Computed values

[HSE] ZrS2 in Fd-3m, #227, (001) slab, 10.3 Å slab: mean nearest-neighbour distance = 2.483 Å, film thickness measured between the outermost atomic centers = 8.201 Å, closest atom–atom distance = 2.438 Å
[r²SCAN] Cu3Al4 in R3m, #160, (11-20) slab, 4.1 Å slab (remark: doubtful: the cells may differ in a second way, such as a distortion that only some of them made, so their differences needn't come from the stated change): mean nearest-neighbour distance = 2.459 Å, film thickness measured between the outermost atomic centers = 2.928 Å, closest atom–atom distance = 2.351 Å
[r²SCAN] Ba2IrO4 in I4/mmm, #139, +1.6% biaxial strain parallel to (100), zero out-of-plane strain: mean nearest-neighbour distance = 2.244 Å, minimum distance from Ir to its nearest neighbors = 2.005 Å, maximum distance from Ir to its first-shell neighbors = 2.071 Å
[r²SCAN] MnIrCoPb in F-43m, #216, cell parameters taken from MnIrCoGe: mean nearest-neighbour distance = 2.565 Å, ⟨dNN⟩ (Pb site, 8-fold coordination) = 2.565 Å
[r2SCAN+D3(BJ)] ordered Ga0.625Al0.375Te0.375Se0.625 in P3m1, #156, strained +1.2% in shear between [11-20] and [1-100]: mean nearest-neighbour distance = 2.492 Å, minimum distance from Ga to its nearest neighbors = 2.414 Å, maximum distance from Ga to its first-shell neighbors = 2.612 Å
[r²SCAN] Ta2WB2 in P4/mbm, #127, (100) slab, 9.1 Å slab: mean nearest-neighbour distance = 2.165 Å, film thickness measured between the outermost atomic centers = 7.942 Å, closest atom–atom distance = 1.805 Å
[r²SCAN] MgZrRh in P4/nmm, #129, (100) slab, 9.7 Å slab: mean nearest-neighbour distance = 2.700 Å, film thickness measured between the outermost atomic centers = 8.363 Å, closest atom–atom distance = 2.544 Å
[GGA-PBEsol] Sr5CaMg2Ag4 in I4/mmm, on the lattice of BaSr5Mg2Ag4: mean nearest-neighbour distance = 3.383 Å, ⟨dNN⟩ (Ca site, 14-fold coordination) = 3.541 Å